According to r²SCAN+rVV10, the (100) surface plane of Ni2MgCa2 (Immm, No. 71) (6.2 Å film) (remark: doubtful) has a density of states within about 0.2 eV of the Fermi level of 0.517 states/eV per atom.